{"formula": "Fe4Rh", "sg": "R-3m", "xc": "r2SCAN meta-GGA", "logarithmic volume derivative of the magnetic moment": 0.34, "bulk modulus under hydrostatic loading [GPa]": 201}